DFT results

| crystal | space group | method | remark | magnetic moment [μB/formula unit] |
|---|---|---|---|---|
| Co$_{3}$PtN | Pm-3m, #221 | LDA | - | 5.08 |
| VNbO$_{4}$ | Cmmm, #65 | LDA | other calculations of this phase find no net moment | 1.82 |
| RhIrIn2 | P4/mmm | PBE | - | 0.00 |
| Nb$_{6}$VPd | I4/mmm, #139 | r2SCAN | - | 0.00 |